Calculated properties

Within hybrid DFT (HSE06), a missing Te atom (VTe) in monoclinic Ag6W3O8(TeO3)4 [C2/c] (Wyckoff position 8f (0.23, 0.37, 0.65)) is found to have a (0/1+) donor level above the valence band of 0.48 eV, a (0/1+) donor level below the conduction band of 3.41 eV, a (1−/0) acceptor level above the valence band of 0.82 eV and a (1−/0) acceptor level below the conduction band of 3.07 eV.
Y2CuP2O [C2/m] was studied in DFT (r2SCAN), where its average self-force constant of Y equals 162 N/m, its average self-force constant of Cu equals 82 N/m, its average self-force constant of P equals 142 N/m and its average self-force constant of O equals 160 N/m.
Within DFT (r2SCAN), tetragonal SrHBr [P4/nmm] is found to have a splitting of the top two valence bands of 0.24 eV.
Within DFT (r2SCAN), NaHg6In [Cmmm] is found to have a Fermi-level density of states of 0.28 per eV per atom.